Simulation summary

| crystal | space group | theory | volume of the unit cell (Z = 2) [Å³] | volume per atom [Å³] |
|---|---|---|---|---|
| TiGeO4 | P63mc | rigid-ion Morse (force field) | 264.2 | 22.02 |